Computed values

We ran r2SCAN, harmonic on HfTaN [P3m1, trigonal] and found that its first phonon bandgap edge ratio f$_{upper}$/f$_{lower}$ from r2SCAN (1 when no gap exists) is 2.29, its ZPVE (r²SCAN) is 50.7 meV atom⁻¹ and its r2SCAN vibrational entropy at 298 K is 77.7 J/(mol K).